Calculations on CsBC2O6 (C2) with PBE yield a unit cell volume (Z = 2) of 287.8 Å³ and a volume per atom of 14.39 Å³.
With r2SCAN, we obtain for LaNb7O19 (P321) a unit cell volume of 681.5 Å³, a number of formula units Z of 2 and a volume per atom of 12.62 Å³.
With PBEsol, we obtain for AlInZrTa (P4mm) a unit cell volume (4 atoms) of 74.83 Å³.
With r2SCAN, we obtain for Ca3SiO5 (P63mc) a unit cell volume of 244.8 Å³, a number of formula units Z of 2 and a volume per atom of 13.60 Å³.
Calculations on SrCaYAgSe4 (P2/m) with MS-PBEl yield a unit cell volume (8 atoms) of 215.9 Å³ and a volume per atom of 26.98 Å³.
Calculations on Hg<sub>2</sub>STe (P3m1) with optB88-vdW yield a unit cell volume of 258.0 Å³, a number of formula units Z of 2 and a volume per atom of 32.25 Å³.
Calculations on AuZr<sub>7</sub> (P4/mmm) with PET-OMAD-S (machine-learned potential) (remark: doubtful: it relaxed to a cell whose proportions differ from the given one's by over 8%) yield a unit cell volume of 168.7 Å³, a number of formula units Z of 1 and a volume per atom of 21.09 Å³.
Calculations on Cu<sub>2</sub>Ag<sub>2</sub>Sr<sub>3</sub>P<sub>4</sub> (P-3m1) with AM05 yield a unit cell volume (11 atoms) of 230.6 Å³ and a volume per atom of 20.97 Å³.